Computed values

HSE06 hybrid DFT predicts that the (001) surface of ScGa7N8 (Cm) (ending in Ga2N2 over Ga2N2 and Ga2N2, from the bulk band edges) has an E_vac − E_CBM of 3.36 eV.
r²SCAN+rVV10 predicts that the (010) surface of CsAgBr2 (Cmcm) (ending in Br over Cs, from the bulk band edges) has an E_vac − E_CBM of 2.38 eV.
r²SCAN+rVV10 gives the (10-10) face of rubidium niobium bromide Rb3Nb2Br9 (P6_3/mmc) (terminated by Br over a half-occupied layer of Rb and 4 Br, from the bulk band edges) an E_vac − E_CBM of 3.83 eV.
r2SCAN meta-GGA gives the (100) face of indium sulfide In2S3 (P2_1/m) (12.4 Å thin film) an E_vac − E_CBM of 5.70 eV.
r2SCAN meta-GGA predicts that the (100) surface of Rb7Au5O2 (Immm) (ending in Rb7Au5O2 over Rb7Au5O2, from the bulk band edges) has an E_vac − E_CBM of 2.28 eV.
r2SCAN meta-GGA gives a two-dimensional crystal of hafnium vanadium tin sulfide Hf2VSnS8 (P2/m) (1-layer) an E_vac − E_CBM of 6.23 eV.
TASK predicts that the (11-20) face of barium manganese platinum oxide BaMnPtO6 (P312) (10.2 Å thin film) has an E_vac − E_CBM of 5.54 eV.
GGA-PBEsol predicts that the (10-10) face of lithium lanthanum arsenide Li3LaAs2 (P-3m1) (18.7 Å thin film) has an E_vac − E_CBM of 3.68 eV.
HSE06 hybrid DFT gives the (001) face of alpha-C2SH (Ca2SiO3(OH)2) (terminated by a half-occupied layer of O over H, O, Si, Ca, 2 O and H, from the bulk band edges) an E_vac − E_CBM of 1.06 eV.
r2SCAN meta-GGA gives the (110) face of lanthanum bismuth oxide La3BiO7 (Cmcm) (terminated by a half-occupied layer of O over 2 O and La, from the bulk band edges) an E_vac − E_CBM of 3.72 eV.
HSE06 hybrid DFT gives the (010) surface of InNbO4 (P2/c) (ending in 2 O over In, from the bulk band edges) an E_vac − E_CBM of 3.11 eV.
r2SCAN meta-GGA gives the (010) face of calcium copper oxide CaCu2O4 (Pmna) (terminated by a half-occupied layer of O over Cu, from the bulk band edges) an E_vac − E_CBM of 6.64 eV.
HSE06 hybrid DFT gives the (10-11) face of dysprosium oxide Dy2O3 (P-3m1) (terminated by a half-occupied layer of O over Dy, from the bulk band edges) (remark: 4f levels left out) an E_vac − E_CBM of 1.14 eV.
HSE06 hybrid DFT gives the (010) face of silver hafnium fluoride Ag3HfF7 (Cm) (terminated by AgF over F, from the bulk band edges) an E_vac − E_CBM of 4.18 eV.
HSE06 hybrid DFT predicts that the (011) surface of LiLa2IrO6 (P21/c) (ending in 2 Li over O, from the bulk band edges) has an E_vac − E_CBM of 2.75 eV.
r²SCAN+rVV10 gives the (0001) surface of Mn2Ga2S5 (P-3m1) (ending in S over Ga, from the bulk band edges) an E_vac − E_CBM of 3.89 eV.
HSE06 hybrid DFT gives a (10-10)-oriented Ca5P3H surface (P6_3/mcm) (terminated by P over Ca, from the bulk band edges) an E_vac − E_CBM of 2.88 eV.
r2SCAN meta-GGA gives a sheet of WMoSSe3 (Pm) (1 layer) (remark: doubtful) an E_vac − E_CBM of 4.12 eV.
HSE06 hybrid DFT gives the (001) surface of MgP4 (P21/c) (ending in half a plane of P over Mg, from the bulk band edges) an E_vac − E_CBM of 3.78 eV.
r²SCAN+rVV10 gives a (10-2)-oriented C16H10AgClN2O4 surface (Pc) (terminated by H over H and C, from the bulk band edges) an E_vac − E_CBM of 3.68 eV.
HSE06 hybrid DFT predicts that a (11-20)-oriented CaLaPTe surface (R3m) (6.5 Å thin film) has an E_vac − E_CBM of 2.81 eV.
HSE06 hybrid DFT gives a (010)-oriented CoGeS surface (P2_1/c) (terminated by GeS over Co, from the bulk band edges) an E_vac − E_CBM of 4.71 eV.
HISS gives the (010) surface of Ag2HgGeSSe3 (Cm) (8.3 Å film) an E_vac − E_CBM of 4.22 eV.
HSE06 hybrid DFT gives the (111) face of cesium platinum hydride Cs2PtH6 (Fm-3m) (terminated by Cs over 3 H, from the bulk band edges) an E_vac − E_CBM of 0.60 eV.
PBEsol+D3(BJ) predicts that the (100) face of gallium aluminum nitride GaAl4N5 (I-4) (3.5 Å thin film) has an E_vac − E_CBM of 4.89 eV.
r2SCAN meta-GGA predicts that a (001)-oriented K2NiF4-type Ba2SnO4 surface (terminated by O over Ba, from the bulk band edges) has an E_vac − E_CBM of 0.58 eV.
HISS predicts that the (11-20) face of cesium yttrium manganese bromide CsYMnBr6 (P312) (10.5 Å thin film) has an E_vac − E_CBM of 2.37 eV.
r²SCAN+U predicts that a (110)-oriented beta-CoB4O7 surface (terminated by BO over 3 O, from the bulk band edges) has an E_vac − E_CBM of 3.09 eV.
HSE06 hybrid DFT gives the (10-1) face of magnesium zinc oxide Mg3ZnO4 (Cm) (terminated by MgZnO2 over Mg2O2, from the bulk band edges) an E_vac − E_CBM of 2.67 eV.
GGA-PBEsol gives a (001)-oriented Ga4SiO8 surface (C2/m) (22.6 Å thin film) an E_vac − E_CBM of 5.48 eV.
HSE06 hybrid DFT gives the (110) surface of HfNH (F-43m) (5.2 Å film) an E_vac − E_CBM of 2.99 eV.
r2SCAN meta-GGA predicts that a (001)-oriented FeSbS surface (P2_1/c) (terminated by Sb over S, from the bulk band edges) has an E_vac − E_CBM of 3.98 eV.